First-principles data

GeSc₂SeS₃ (Imm2) by PET-OMAD-S (machine-learned potential) → B_0 64 GPa
YRh₃In₂ (P3̄m1) by DFT (r2SCAN) → B_0 149 GPa
ScYGaN₃ (P3m1), using the ScInGaN₃ cell parameters by PET-MAD-S 1.6 (machine-learned potential) → B_0 243 GPa
rock salt lithium chloride (Fm3̄m) by DFT (LDA) → B_0 41 GPa [expt.: bulk modulus 29.8 GPa]
AlTaCN (P3m1) by DFT (PBEsol) → B_0 200 GPa
Zn₂HgSSe₂ (I4̄m2) by DFT (PBEsol) → B_0 64 GPa
half-Heusler LiMgSb (F4̄3m) by r2SCAN+rVV10 → B_0 39 GPa
Ba₃CeAcO₆ (P3m1) by DFT (r2SCAN) → B_0 84 GPa
KLiTe (P6₃/mmc) by r2SCAN+rVV10 → B_0 21 GPa
LiBeBi (F-43m) by DFT (r2SCAN) → B_0 46 GPa
MoPdSi₂ (P4/mmm) by DFT (PBEsol) → B_0 199 GPa
HgZnSSe (P3m1) by DFT (PBEsol) → B_0 59 GPa
HfNiGe (F4̄3m) by PET-OMat-S (machine-learned potential) → B_0 142 GPa
BaAlO(BO₃) (P3) by DFT (r2SCAN) → B_0 55 GPa
CaAgAs (P6̄2m) by DFT (r2SCAN) → B_0 67 GPa
aluminum hydride (R3̄c) by PET-OMAD-S (machine-learned potential) → B_0 34 GPa [expt.: bulk modulus 47.9 GPa (298 K, DAC XRD compression)]